Computed values

r2SCAN+U gives Mn2WO5 (P21/c, monoclinic) a unit cell volume of 419.8 Å³ and a number of atoms in the cell of 32.
r2SCAN+rVV10 gives AlSiSe (C2/m, monoclinic) a volume of the unit cell (12 atoms) of 280.7 Å³.
SevenNet-0+D3(BJ) (machine-learned potential) gives LiI (Fm-3m) a unit cell volume of 201.5 Å³ and a number of formula units Z of 4.
PBEsol predicts that TiAl4 (I4/m, tetragonal) has a unit-cell volume (10 atoms) of 158.7 Å³.